DFT results

Compound & Symmetry & Case & Method & Remark & Result \\
\hline
hexagonal Nb$_{3}$SnS$_{6}$ & #182 & point defect Ta$_\text{Nb}$ (site 2 of 2), sublattice concentration 1/12 & r2SCAN+SOC & doubtful: it includes the strain energy of another functional's geometry & substitution energy 0.16 eV \\
Pd3Pt3NiSn & Amm2 & - & SevenNet-0 (machine-learned potential) & - & bulk modulus K 185 GPa \\
monoclinic KTlOs$_{2}$O$_{8}$ & #12 & 189Os Mössbauer spectrum & DFT-r2SCAN & - & Os isomer shift relative to a ¹⁸⁹Ir source -2.65 mm/s \\
monoclinic Tl$_{3}$CrSe$_{3}$ & #11 & - & r2SCAN+rVV10 & - & shortest Cr–Se distance 2.52 angstrom; shortest Tl–Se distance 2.96 angstrom \\